First-principles data

crystal	symmetry	functional	minimum direct G0W0 band gap (r2SCAN starting point) [eV]	G₀W₀/r²SCAN gap difference Eg(direct) − Eg(fundamental) [eV]
AgIn3P2Te2	P-4m2	G0W0 from r2SCAN	0.72	0.00